Calculated properties

Calculations on YNbB3 (P21/m) with DFT (r2SCAN) (remark: metallic, and in good metals electrons carry most of the heat) yield a bulk modulus divided by modulus of rigidity of 1.20, a longitudinal wave speed c_L of 8.13 km s⁻¹, a v_t of 5.11 km s⁻¹, an average sound velocity of 5.63 km s⁻¹, a T_Debye of 728 K and a minimum lattice contribution to the thermal conductivity of 1.9 W/mK.
Calculations on SmGa (Cmcm, No. 63) with DFT (r2SCAN) (remark: metallic, and in good metals electrons carry most of the heat) yield a bulk modulus divided by modulus of rigidity of 1.69, a longitudinal wave speed c_L of 4.02 km s⁻¹, a v_t of 2.31 km s⁻¹, an average sound velocity of 2.57 km s⁻¹, a T_Debye of 261 K and a minimum lattice contribution to the thermal conductivity of 0.56 W/mK.
With DFT (r2SCAN), we obtain for LaSc4In5 (P4/mmm) (remark: metallic, and in good metals electrons carry most of the heat) a bulk modulus divided by modulus of rigidity of 2.85, a longitudinal wave speed c_L of 3.96 km s⁻¹, a v_t of 1.94 km s⁻¹, an average sound velocity of 2.17 km s⁻¹, a T_Debye of 225 K and a minimum lattice contribution to the thermal conductivity of 0.52 W/mK.
Calculations on Mn4FeCo10Si5 (R-3m, No. 166) with DFT (r2SCAN) (remark: metallic, and in good metals electrons carry most of the heat) yield a bulk modulus divided by modulus of rigidity of 1.85, a longitudinal wave speed c_L of 7.29 km s⁻¹, a v_t of 4.09 km s⁻¹, an average sound velocity of 4.55 km s⁻¹, a T_Debye of 611 K and a minimum lattice contribution to the thermal conductivity of 1.8 W/mK.
Calculations on MnAu5 (Cmmm, No. 65) with DFT (r2SCAN) (remark: metallic, and in good metals electrons carry most of the heat) yield a bulk modulus divided by modulus of rigidity of 6.05, a longitudinal wave speed c_L of 3.23 km s⁻¹, a v_t of 1.19 km s⁻¹, an average sound velocity of 1.35 km s⁻¹, a T_Debye of 156 K and a minimum lattice contribution to the thermal conductivity of 0.47 W/mK.
Calculations on NiZn13 (C2/m) with DFT (r2SCAN) (remark: metallic, and in good metals electrons carry most of the heat) yield a bulk modulus divided by modulus of rigidity of 2.43, a longitudinal wave speed c_L of 4.50 km s⁻¹, a v_t of 2.32 km s⁻¹, an average sound velocity of 2.60 km s⁻¹, a T_Debye of 322 K and a minimum lattice contribution to the thermal conductivity of 0.88 W/mK.
With r²SCAN+rVV10, we obtain for π-SnS (P2_13, No. 198) a bulk modulus divided by modulus of rigidity of 1.57, a longitudinal wave speed c_L of 3.16 km s⁻¹, a v_t of 1.85 km s⁻¹, an average sound velocity of 2.06 km s⁻¹, a T_Debye of 209 K and a minimum lattice contribution to the thermal conductivity of 0.45 W/mK. As measured, SnS (Pnma) has a longitudinal speed of sound of 3715 m/s (ultrasonic pulse echo) and a transverse speed of sound of 1701 m/s, or 1.701 km/s (ultrasonic pulse echo). As measured, SnS (phase not stated) has a Debye temperature of 270 K (80 K).
With r²SCAN+rVV10, we obtain for Y3Se (R-3m, No. 166) (remark: metallic, and in good metals electrons carry most of the heat) a bulk modulus divided by modulus of rigidity of 1.63, a longitudinal wave speed c_L of 4.51 km s⁻¹, a v_t of 2.62 km s⁻¹, an average sound velocity of 2.91 km s⁻¹, a T_Debye of 279 K and a minimum lattice contribution to the thermal conductivity of 0.57 W/mK.
Calculations on Cs2RbPaSe4 (P2/m, No. 10) with r²SCAN+rVV10 yield a bulk modulus divided by modulus of rigidity of 1.86, a longitudinal wave speed c_L of 3.00 km s⁻¹, a v_t of 1.68 km s⁻¹, an average sound velocity of 1.87 km s⁻¹, a T_Debye of 167 K and a minimum lattice contribution to the thermal conductivity of 0.32 W/mK.
Calculations on L12 UTl3 with DFT (r2SCAN) (remark: metallic, and in good metals electrons carry most of the heat) yield a bulk modulus divided by modulus of rigidity of 2.08, a longitudinal wave speed c_L of 2.68 km s⁻¹, a v_t of 1.45 km s⁻¹, an average sound velocity of 1.62 km s⁻¹, a T_Debye of 161 K and a minimum lattice contribution to the thermal conductivity of 0.35 W/mK.
Calculations on Ti4C2SbSe (P-6m2, No. 187) with DFT (r2SCAN) (remark: metallic, and in good metals electrons carry most of the heat) yield a bulk modulus divided by modulus of rigidity of 1.81, a longitudinal wave speed c_L of 6.71 km s⁻¹, a v_t of 3.78 km s⁻¹, an average sound velocity of 4.21 km s⁻¹, a T_Debye of 518 K and a minimum lattice contribution to the thermal conductivity of 1.4 W/mK.
Calculations on Co3Ni (Pmm2) with DFT (r2SCAN) (remark: metallic, and in good metals electrons carry most of the heat) yield a bulk modulus divided by modulus of rigidity of 2.36, a longitudinal wave speed c_L of 6.20 km s⁻¹, a v_t of 3.23 km s⁻¹, an average sound velocity of 3.61 km s⁻¹, a T_Debye of 489 K and a minimum lattice contribution to the thermal conductivity of 1.5 W/mK.
With r²SCAN+rVV10, we obtain for C14H12N2O2 (Pc, No. 7) a bulk modulus divided by modulus of rigidity of 2.81, a longitudinal wave speed c_L of 3.47 km s⁻¹, a v_t of 1.70 km s⁻¹, an average sound velocity of 1.91 km s⁻¹, a T_Debye of 270 K and a minimum lattice contribution to the thermal conductivity of 0.86 W/mK.
Calculations on Ba2BiAs (Cmcm, No. 63) with r²SCAN+rVV10 (remark: metallic, and in good metals electrons carry most of the heat) yield a bulk modulus divided by modulus of rigidity of 2.11, a longitudinal wave speed c_L of 2.91 km s⁻¹, a v_t of 1.56 km s⁻¹, an average sound velocity of 1.75 km s⁻¹, a T_Debye of 156 K and a minimum lattice contribution to the thermal conductivity of 0.30 W/mK.
Calculations on Y3CoAg (P-1, No. 2) with DFT (r2SCAN) (remark: metallic, and in good metals electrons carry most of the heat) yield a bulk modulus divided by modulus of rigidity of 3.38, a longitudinal wave speed c_L of 3.62 km s⁻¹, a v_t of 1.67 km s⁻¹, an average sound velocity of 1.88 km s⁻¹, a T_Debye of 192 K and a minimum lattice contribution to the thermal conductivity of 0.45 W/mK.
With DFT (r2SCAN), we obtain for Ba8SrAu4 (C2/m) (remark: metallic, and in good metals electrons carry most of the heat) a bulk modulus divided by modulus of rigidity of 2.18, a longitudinal wave speed c_L of 2.13 km s⁻¹, a v_t of 1.13 km s⁻¹, an average sound velocity of 1.27 km s⁻¹, a T_Debye of 102 K and a minimum lattice contribution to the thermal conductivity of 0.18 W/mK.